Task: estimate the DFT-r2SCAN result for the copper nickel fluoride CuNiF4 in P-421m.
Answer: enthalpy of formation -2.0 eV atom⁻¹